DFT results

Formula, Symmetry, System, Theory, Sommerfeld coefficient γ [mJ/(mol K²)]
OV2Zn, Cmcm, with the lattice vectors of Ti2ZnO, PBEsol+DMFT, 9.732
AlNi9Sn2, P4/mmm, -, PBEsol+DMFT, 44.12
Fe3MnP4, Pmm2, -, PBEsol+DMFT, 20.432
InO2STi4, P-6m2, -, PBEsol+DMFT, 19.456
Ag6HfMg3Ti2, Cmmm, -, PBEsol+DMFT, 40.55
Nb2Mo, Cmcm, -, PBEsol+DMFT, 6.525
Hf2Si2V, P4/mbm, -, PBEsol+DMFT, 6.895
FeInTi2, P4/mmm, "(110)-oriented surface, d_slab = 4.1 Å", PBEsol+DMFT, 12.832
Ag2Ba2SSe4Ti, Cm, -, PBEsol+DMFT, 2.31
Co2Ge2Ni, P4/mbm, -, PBEsol+DMFT, 12.290
AlCo2Ta2, P4/mbm, -, PBEsol+DMFT, 8.905
CoSiTa4, I422, "(100)-oriented surface, d_slab = 9.2 Å", PBEsol+DMFT, 10.716
B6NbTa2, R-3m, -, PBEsol+DMFT, 7.461
HfNbS4, P-3m1, with the lattice vectors of HfNbSe4, PBEsol+DMFT, 9.090
CoCu2IrPt2, C2/m, "superlattice, 1/1 stacking", PBEsol+DMFT, 62.76
MgOSc2Ti, P4/mmm, -, PBEsol+DMFT, 10.070
DyFe4Si2, P42/mnm, "(100)-oriented surface, d_slab = 7.0 Å", PBEsol+DMFT, 125.65
A15 V3Ir, Pm-3n, +3.6% biaxial strain in the (111) plane, PBEsol+DMFT, 9.432
In2CuTiS4, Amm2, on the lattice of In2CuMnS4, PBEsol+DMFT, 20.744
TiFeCoGa, F-43m, -, PBEsol+DMFT, 1.600
Mo2O8TiW, Cm, -, PBEsol+DMFT, 27.55
As3Co4Hf8P, Cm, -, PBEsol+DMFT, 29.46
Ir2Nb3Zr3, Pmm2, [100]–[001] shear strain: +3.38%, PBEsol+DMFT, 14.600
Cu2AuGaSe4, I-42m, +2% biaxial strain in the (100) plane, PBEsol+DMFT, 11.136
B3Cr, R-3m, -, PBEsol+DMFT, 0.368
Ti2Fe2RhCuAl2, P-4m2, -, PBEsol+DMFT, 10.232
Hf2Co6B, Fm-3m, -, PBEsol+DMFT, 32.535
Ba2CuS3, Immm, -, PBEsol+DMFT, 1.602
Cu5MgS5Se, P3m1, -, PBEsol+DMFT, 20.26
VB, I41/amd, -, PBEsol+DMFT, 1.978
PdPtTa2, Cmmm, "biaxial ε∥ = +0.5%, (001) plane", PBEsol+DMFT, 6.588
Ag3In3Ti2Zn3Zr, Cmm2, -, PBEsol+DMFT, 18.97